DFT results

formula & symmetry & functional & result \\
\hline
TlAlF$_{4}$ & P4/mmm & HSE06 & hole Fermi surface complexity factor (HSE06) 4.9; m$_{h}$* in the lightest direction (HSE06) 1.05 m_0; maximum effective mass of holes over all directions with the HSE06 hybrid functional 17.05 m_0; minimum vertical separation between the two highest valence bands near the VBM (HSE06) 1.93 eV; assured hole Fermi surface complexity factor (HSE06) 4.9; assured hole density-of-states effective mass (HSE06) 4.41 m_0 \\
K$_{6}$NaMg$_{7}$H$_{8}$F$_{13}$ & Cm & HSE06 & hole Fermi surface complexity factor (HSE06) 1.8; m$_{h}$* in the lightest direction (HSE06) 0.64 m_0; minimum vertical separation between the two highest valence bands near the VBM (HSE06) 0.72 eV; assured hole Fermi surface complexity factor (HSE06) 1.8; assured hole density-of-states effective mass (HSE06) 2.30 m_0 \\